Pt3PdBa8 (space group R-3m, rhombohedral) was studied in r2SCAN+rVV10, where its unscreened free-electron (Drude) plasma energy equals 2.51 eV, its localised surface plasmon Q factor (−ε1/ε2) for 633 nm light equals 0.11, its solar absorptance αs (opaque) equals 55 %, its fraction of daylight transmitted by a 10-nm-thick film equals 50 % and its width of the hyperbolic region equals 0.00 eV.
W3PbRb2O12 (space group R-3m, rhombohedral) was studied in r2SCAN meta-GGA, where its ΔE_hull equals 36 meV/atom, its atomisation energy per atom equals 5.58 eV atom⁻¹, its volumetric mass density equals 6.56 g/cm^3 and its ΔHf (incl. SOC) equals -2.098 eV atom⁻¹.
Within r2SCAN meta-GGA, ZnCuFe (space group Pbcm, orthorhombic) is found to have a number of 3d electrons per iron atom in filled states of 6.8, a mean energy of the filled iron 3d states measured from the Fermi level of -2.62 eV, a number of 3d electrons per copper atom in filled states of 9.8, a mean energy of the filled copper 3d states measured from the Fermi level of -3.22 eV, a number of 3d electrons per zinc atom in filled states of 10 and a mean energy of the filled zinc 3d states measured from the Fermi level of -7.61 eV.
Within r2SCAN meta-GGA, V_Zn× (site 1 of 3) in Zn3Cd2MgSe6 (space group P3m1, trigonal) (36 atoms per supercell, pure elements as reference) is found to have a defect formation enthalpy ΔHf of 3.80 eV.